First-principles data

Formula & Symmetry & Case & Method & Remark & Seebeck coefficient at 600 K and a carrier concentration of 1e+18 cm⁻³ [uV/K] & Seebeck coefficient at 600 K and a carrier concentration of 1e+19 cm⁻³ [uV/K] & Seebeck coefficient at 600 K and a carrier concentration of 1e+20 cm⁻³ [uV/K] & Seebeck coefficient at 600 K and a carrier concentration of 1e+21 cm⁻³ [uV/K] \\
\hline
scheelite LuNbO4 & I41/a & holes & HSE06 + SOC & - & 810 & 612 & 414 & 220 \\
BaAgGaF6 & P312 & hole carriers & r2SCAN + SOC & The holes are so heavy that they may hop rather than move in bands, which the calculation assumes & 866 & 667 & 469 & 269 \\
GaMoO4F & P4/nmm & conduction electrons & HSE06 + SOC & - & -710 & -512 & -315 & -130 \\
BaZnTe2O7 & Ama2 & hole carriers & HSE06 + SOC & - & 712 & 513 & 316 & 128 \\